| compound | space group | system | theory | result |
|---|---|---|---|---|
| Cr₅B₃ | I4/mcm, tetragonal | - | r²SCAN | isobaric heat capacity at 300 K 152.8 J/(mol K); heat capacity per unit mass at 300 K 0.524 kJ/(kg K); C_el 4.0 J/(mol K) |
| CuNi3O4 | I4/mcm | - | r2SCAN, harmonic | edge wavenumber ratio ν_high/ν_low for the first gap in the r2SCAN lattice vibration spectrum (1 in the absence of a gap) 1.02; zero-point energy (r2SCAN) 57.1 meV/atom; vibrational contribution to the entropy at 298 K using the r²SCAN functional 159.2 J/(mol K); harmonic ρc_v(298 K) from r2SCAN 3.73 MJ/(m³·K) |
| Ba₂Ca(BO₃)₂ | R3̄m, rhombohedral | - | r²SCAN | vibrational entropy S_vib at T = 50 K 25 J/(mol K); vibrational entropy S_vib at T = 100 K 75 J/(mol K); vibrational entropy S_vib at T = 200 K 166 J/(mol K); vibrational entropy S_vib at T = 298 K 236 J/(mol K); vibrational entropy S_vib at T = 600 K 388 J/(mol K); vibrational entropy S_vib at T = 1000 K 516 J/(mol K) |
| Ti₉Ru₁₅Ge₈ | F4̄3m, cubic | - | r2SCAN, harmonic | edge wavenumber ratio ν_high/ν_low for the first gap in the r2SCAN lattice vibration spectrum (1 in the absence of a gap) 1; zero-point energy (r2SCAN) 38.2 meV/atom; vibrational contribution to the entropy at 298 K using the r²SCAN functional 877 J/(mol K) |
| CeRuGeH₂ | Cmcm, orthorhombic | - | r²SCAN | E above hull 5 meV/atom; energy of cohesion 4.39 eV/atom; density of states at the Fermi energy 0.49 per eV per atom; unrenormalised electronic heat capacity coefficient 5.75 mJ/(mol K²); ρ 8.15 g/cm3 |
| IrNi5 | P-62m | (10-10) surface, 11.3 Å film | PBEsol+DMFT | Sommerfeld constant 49.536 mJ/(mol K²) |
| La₆Bi₃Sb₂Te | C2/m, monoclinic | - | r2SCAN+rVV10 | E above hull 4 meV/atom; energy of cohesion 4.92 eV/atom; density of states at the Fermi energy 0.24 per eV per atom; unrenormalised electronic heat capacity coefficient 6.7 mJ/(mol K²); ρ 7.16 g/cm3; formation energy per atom including spin-orbit coupling -1.484 eV/atom |
| LaAu₄GaAl₈ | I4/mmm, tetragonal | - | r²SCAN | E above hull 0.0 meV/atom; energy of cohesion 4.10 eV/atom; density of states at the Fermi energy 0.27 per eV per atom; unrenormalised electronic heat capacity coefficient 9.0 mJ/(mol K²); ρ 7.60 g/cm3; formation energy per atom including spin-orbit coupling -0.627 eV/atom |